{"formula": "Ag (100) deposited on YPO₄ (100), fit 2", "xc": "r²SCAN+rVV10", "remark": "this method failed a lab check: work of separation", "W_sep [J m-2]": 0.665}
{"formula": "ZnSnAs₂ (110) deposited on AgInSe₂ (110)", "xc": "r²SCAN+rVV10", "W_sep [J m-2]": 1.23, "shortest interatomic distance across the interface [angstrom]": 2.52, "interfacial dipole shift [eV]": -0.21}
{"formula": "Cd (0001)/Mo-terminated cubic perovskite-type SrMoO₃ (001) stack", "xc": "r²SCAN+rVV10", "W_sep [J m-2]": 1.10, "effective work of adhesion min(W_sep, 2γ_metal) [J m-2]": 0.92, "contact angle θ [degrees]": 0, "film–substrate separation [angstrom]": 2.71}
{"formula": "Mo₃Te₄ (011̄2) deposited on ThRh₃ (110)", "xc": "r²SCAN+rVV10", "W_sep [J m-2]": 2.06, "shortest interatomic distance across the interface [angstrom]": 2.51, "work function difference (Mo₃Te₄ minus ThRh₃) [eV]": 1.30}
{"formula": "Ni(001) on LiTaO3(10−10) (lithium niobate structure)", "xc": "r²SCAN+rVV10", "remark": "this method failed a lab check: a work of adhesion's change between two substrates", "W_sep [J m-2]": 1.50, "effective work of adhesion min(W_sep, 2γ_metal) [J m-2]": 1.50, "contact angle θ [degrees]": 119}
{"formula": "Ta₂C (0001) deposited on HfSiO₄ (101)", "xc": "r²SCAN+rVV10", "remark": "this method failed a lab check: work of separation", "W_sep [J m-2]": 1.77}
{"formula": "BaAgP (0001) deposited on Bi₂O₂Te (103)", "xc": "r²SCAN+rVV10", "W_sep [J m-2]": 0.73, "shortest interatomic distance across the interface [angstrom]": 2.53}
{"formula": "Ir (100) deposited on TbTe (100)", "xc": "r²SCAN+rVV10", "W_sep [J m-2]": 3.35, "shortest interatomic distance across the interface [angstrom]": 2.63, "work function difference (Ir minus TbTe) [eV]": 2.41}